First-principles data

According to DFT-r2SCAN, LaAu6Al4 (space group P-6m2, hexagonal) has an imaginary part of the interband dielectric function at 0.5 eV of 79, an imaginary part of the interband dielectric function at 0.75 eV of 56, an imaginary part of the interband dielectric function at 1 eV of 38, an imaginary part of the interband dielectric function at 1.25 eV of 33, an imaginary part of the interband dielectric function at 1.5 eV of 30 and an imaginary part of the interband dielectric function at 2 eV of 19. According to r2SCAN+rVV10 and r2SCAN, SbPS (space group P1, triclinic) (remark: signs depend on the cell's orientation) has a piezoelectric charge coefficient d21 of -0.3 pC/N, a piezoelectric charge coefficient d22 of -6.8 pC/N, a piezoelectric charge coefficient d23 of 2.9 pC/N, a piezoelectric charge coefficient d24 of 6.3 pC/N, a piezoelectric charge coefficient d25 of 8.2 pC/N and a piezoelectric charge coefficient d26 of 10.4 pC/N. According to r2SCAN+rVV10 with HSE06 band edges, Cd on Y's site in CsYCdSe3 (space group Cmcm) has a ZPL energy for electron capture by the 0 charge state of 2.33 eV, a Franck-Condon shift dFC for capture of an electron by a center of charge 0 of 0.84 eV, an avg. phonon energy (e⁻ capture at q = 0) of 16 meV, a lower-bound Huang-Rhys factor for capture of an electron by the defect with charge 0 of 54.3, a classical barrier height Eb for radiationless electron capture at defect charge 0 of 0.65 eV and an emission peak energy for radiative electron capture in charge state 0 of 1.49 eV. At the DFT-r2SCAN level, La6Ir4Ag (space group Cmcm, orthorhombic) shows a Drude plasma frequency of 2.47 eV, a √⟨v_F²⟩ of 3.53 ×10⁵ m/s, an interconnect figure of merit ρλ of 30.8 ×10⁻¹⁶ Ω m², a minimum plasma frequency of 2.04 eV, a maximum plasma frequency of 3.01 eV and a ρλ along the most favorable axis of 20.7 ×10⁻¹⁶ Ω m². According to DFT-r2SCAN, Ca2IrSn2 (space group C2/m, monoclinic) has a modulus of rigidity of 28.6 GPa, an E of 74.2 GPa, a Poisson's ratio ν of 0.30, a volumetric mass density of 6.66 g/cm^3, a bulk modulus of elasticity of 61.0 GPa and an elastic anisotropy index Aᵁ of 0.14. At the DFT-r2SCAN level, ordered Sn0.3Si0.7 (space group I-4m2, tetragonal) (-1.5% [110] uniaxial strain) shows an atomic volume of 23.9 A^3/atom. At the r2SCAN+rVV10 level, GeAsTe (space group Pnna, orthorhombic) shows an average phonon frequency of the Ge atoms of 185 cm⁻¹, an average phonon frequency of the As atoms of 160 cm⁻¹ and an average phonon frequency of the Te atoms of 98 cm⁻¹. According to DFT-r2SCAN, TaIrAl (space group P-62m) has an elastic modulus c11 of 383 GPa, an elastic modulus c12 of 207 GPa, an elastic modulus c13 of 141 GPa, an elastic modulus c33 of 380 GPa and an elastic modulus c44 of 109 GPa.